First-principles data

HSE06 predicts that In₃AsS₃ (Cm, #8) has a minimum direct CB1–CB2 splitting near the CBM (HSE06, up to 5 eV) of 1.05 eV and a HSE06 limited electron DOS mass of 0.16 m_e.